First-principles data

Formula, Space group, Case, Functional, Remark, Result
trigonal Pb3SnS2Te2, "P3m1, No. 156", P = 6 GPa, r2SCAN meta-GGA, without LO-TO splitting, ω_max(Γ) 308 1/cm
Fe2Rh4Ir3, C2/m, -, r2SCAN meta-GGA, -, elastic tensor component C11 493 GPa; elastic tensor component C12 209 GPa; elastic tensor component C13 147 GPa; elastic tensor component C22 400 GPa; elastic tensor component C23 217 GPa; elastic tensor component C33 457 GPa
rhombohedral BeB12C2, "R-3m, No. 166", NSP calculation, r2SCAN meta-GGA, -, G 167 GPa; Young's modulus (Y) 402 GPa
TiNbN2, P4/mmm, -, r2SCAN meta-GGA, -, ρ_calc 6.90 g/cm3; E_hull (compound itself excluded from the hull) 119 meV/atom; cohesive energy of the solid 6.69 eV atom⁻¹; Fermi-level density of states 0.44 per eV per atom
monoclinic BaYAuSe3, "P21/m, No. 11", -, r2SCAN+rVV10, -, n(Ba 5p) per atom summed over filled states 6.0; occupied Ba 5p band centre relative to the VBM -13.15 eV; n(Y 4d) per atom summed over filled states 1.8; n(Au 5d) per atom summed over filled states 9.7; occupied Au 5d band centre relative to the VBM -3.88 eV; n(Se 4p) per atom summed over filled states 4.9
tetragonal Nb5Cu4Si4, "I4/m, No. 87", (231)-oriented surface, r2SCAN meta-GGA, -, surface energy γ 2.23 J m⁻²
rhombohedral SnVS2, "R-3m, No. 166", -, r2SCAN meta-GGA, -, calculated Eg (with SOC) 0.00 eV
Y2MgZn7, P-4m2, -, r2SCAN meta-GGA, -, imaginary part of the interband dielectric function at 0.5 eV 66; imaginary part of the interband dielectric function at 0.75 eV 44; imaginary part of the interband dielectric function at 1 eV 24; imaginary part of the interband dielectric function at 1.25 eV 14; imaginary part of the interband dielectric function at 1.5 eV 9.8; imaginary part of the interband dielectric function at 2 eV 10